compound  symmetry  case  functional  remark  result
C18H14ClP  P-1  -  r²SCAN+rVV10  -  energy above hull (E_hull) 200 meV per atom; atomization energy per atom 5.17 eV/atom; calculated density 1.40 g/cc
VSbO5  #15  -  r2SCAN  -  Vzz at the V nucleus 3.93 ×10²¹ V/m²; (Vxx − Vyy)/Vzz at the V site 0.06; magnitude of e²qQ/h at the V site 4.94 MHz; highest NQR transition frequency for V 1.06 MHz; Vzz at the Sb nucleus -13.1 ×10²¹ V/m²; (Vxx − Vyy)/Vzz at the Sb site 0.25
Zr2MoRh  P4/mmm  -  mBEEF  -  enthalpy of formation -0.50 eV/atom
PtCu4 intermetallic  #87  -  r2SCAN  -  absorption cross section per particle volume (C_abs/V) for a small sphere immersed in water, 400 to 700 nm 20 μm²/μm³; absorption cross section per particle volume (C_abs/V) for a small sphere immersed in water, 700 to 1350 nm 4.7 μm²/μm³
titanium copper oxide (Ti3Cu2O)  #213  (211)-oriented surface  r²SCAN+rVV10  -  specific surface energy 2.31 J m⁻²
Nb3Se3S  #176  -  r2SCAN  -  enthalpy of formation -1.11 eV/atom
tungsten titanium niobium oxide (WTiNb2O8)  #8  -  r2SCAN  -  calculated density 5.885 g/cc; mean nearest-neighbor separation 1.904 Å; a-axis lattice constant 12.76 Å; b-axis lattice constant 3.893 Å; c lattice constant 6.655 Å; lattice angle β of the conventional cell 111.4 deg
PbC4N6  #62  -  r²SCAN shifted to the HSE06 gap  -  direct-transition absorption onset at α = 1 × 10⁴ cm⁻¹ 4.78 eV; theoretical absorption onset energy minus bandgap 0.01 eV; direct-transition absorption onset at α = 10 × 10⁴ cm⁻¹ 4.79 eV; 589 nm absorption coefficient due to k-conserving transitions 0.00 per μm; ideal solar cell efficiency η (thickness L = 0.5 μm, direct absorption) 0.0 %
gadolinium ruthenium oxide (GdRuO4)  #2  -  r2SCAN  -  Curie-Weiss temperature θCW -69 K
cesium rubidium rhodium oxide (Cs3RbRhO4)  #8  +5.4% shear deformation between [010] and [100]  r2SCAN  -  largest single-site spin moment (m_max) 1.625 μ_B; strain energy Es 2.391 meV per atom; τ 0.581 GPa
TaW6Mo intermetallic  #123  -  r2SCAN  -  bulk modulus B0 299 GPa
Ag2Ga2TeSe3  #5  -  r²SCAN+rVV10  -  average on-site IFC (Ag) 51 N/m; average on-site IFC (Ga) 145 N/m; average on-site IFC (Te) 130 N/m; average on-site IFC (Se) 130 N/m
potassium neodymium telluride (KNdTe4)  #125  -  r²SCAN+rVV10 shifted to the HSE06 gap  4f levels left out  theoretical absorption onset energy minus bandgap 1.10 eV; direct-transition absorption onset at α = 10 × 10⁴ cm⁻¹ 2.05 eV; 589 nm absorption coefficient due to k-conserving transitions 15 per μm; ideal solar cell efficiency η (thickness L = 0.5 μm, direct absorption) 7.8 %
CeTl2Sn intermetallic  #123  119Sn Mössbauer parameters  r2SCAN  -  δ(Sn) relative to CaSnO3 or SnO2 2.35 mm/s; QS(Sn) -1.84 mm/s; Vzz at the Sn nucleus 22.1 ×10²¹ V/m²; (Vxx − Vyy)/Vzz at the Sn site 0.09
V2Ru3Zn intermetallic  #123  (100)-oriented surface, outermost layer a half-occupied layer of V2Zn, subsurface 3 Ru  r2SCAN  -  directionally averaged tensile surface stress 1.6 N/m
Sc3Mn3Ge2Si  #189  -  r2SCAN  -  Ge 4p electron count per atom (filled states) 3.5; DOS-weighted average of E − EF over occupied Ge 4p states -2.91 eV; Si 3p electron count per atom (filled states) 3.5; DOS-weighted average of E − EF over occupied Si 3p states -3.44 eV